DFT results

DFT (r2SCAN) predicts that the Fe4ErSi2 (211) surface (Pnnm, #58) has a work function Φ of 4.1 eV. DFT (r2SCAN) gives Cu4Mg3Y2 (C2/m, #12) an electronic DOS at the Fermi energy of 0.49 per eV per atom. DFT (r2SCAN) gives AlMo (Fd-3m, #227) a density of electronic states g(E) within roughly 0.2 eV on either side of the Fermi level of 0.250 states/eV per atom, a G_Hill of 65.35 GPa, a Hill-averaged Young's modulus of 176.5 GPa, an elastic constant C11 of 232.9 GPa, an elastic constant C12 of 179.1 GPa and an elastic constant C44 of 116.6 GPa. r²SCAN, against HSE06's band edges predicts that the Ni_i defect in Ag3AsS4 (silver thioarsenate) (Pmn21, #31) has a depth of the donor charge transition level from the CBM of 0.41 eV, an acceptor energy level E_A measured from the top of the valence band of 1.31 eV and a depth of the deepest CTL from the closest band edge of 0.41 eV. DFT (r2SCAN) predicts that AlPt2Zr2Sb (I-42d, #122) (remark: signs depend on the cell's orientation) has a linear electro-optic coefficient r41 of -0.25 pm/V and a linear electro-optic coefficient r63 of -0.18 pm/V. DFT (r2SCAN) predicts that Mn3Mo2Si (R-3m, #166) has a Mo 4d PDOS at E_F (states/eV/Mo atom) of 0.66, a Mn 3d PDOS at E_F (states/eV/Mn atom) of 0.60 and a Si 3p PDOS at E_F (states/eV/Si atom) of 0.12. In experiments on YCrO3 (Pnma), the density is 5780 kg/m³. DFT (r2SCAN) gives YCrO3 (yttrium chromite) (Pnma, #62) a crystal density of 5.74 g cm⁻³, an energy relative to competing phases of -57 meV/atom and a cohesive energy of 6.43 eV per atom. r²SCAN+U+rVV10 gives TiLi2KCl6 (P-1, #2) a number of electrons in occupied 3p states per K atom of 6.0, a VBM-referenced center of mass of the occupied K 3p partial DOS of -12.97 eV, a number of electrons in occupied 3d states per Ti atom of 2.4, a VBM-referenced center of mass of the occupied Ti 3d partial DOS of -2.60 eV, a number of electrons in occupied 3p states per Cl atom of 5.6 and a VBM-referenced center of mass of the occupied Cl 3p partial DOS of -3.06 eV. DFT (r2SCAN) predicts that SnPdY (P-62m, #189) has an Y 4d PDOS at E_F (states/eV/Y atom) of 0.63, a Pd 4d PDOS at E_F (states/eV/Pd atom) of 0.39, a Sn 5s PDOS at E_F (states/eV/Sn atom) of 0.021 and a Sn 5p PDOS at E_F (states/eV/Sn atom) of 0.50. r²SCAN+U predicts that FeSeO4F (C2/c, #15) has a C44 of 36.3 GPa, a C55 of 66.7 GPa, a C66 of 40.3 GPa, a C15 of 34.3 GPa, a C25 of -2.1 GPa and a C35 of -15.2 GPa. DFT (r2SCAN) gives Ba2ReO5 (Pnma) a number of electrons in occupied 5p states per Ba atom of 5.9, a VBM-referenced center of mass of the occupied Ba 5p partial DOS of -13.16 eV, a number of electrons in occupied 5d states per Re atom of 4.0, a VBM-referenced center of mass of the occupied Re 5d partial DOS of -6.36 eV, a number of electrons in occupied 2p states per O atom of 5.0 and a VBM-referenced center of mass of the occupied O 2p partial DOS of -4.60 eV. DFT (r2SCAN) predicts that matlockite-type gadolinium oxychloride (absolute temperature 300 K) has a κ-weighted median phonon group velocity for transport along the least conductive direction of 1.2 km/s and a median lifetime of heat-carrying phonons along the direction of lowest thermal conductivity of 7.6 ps.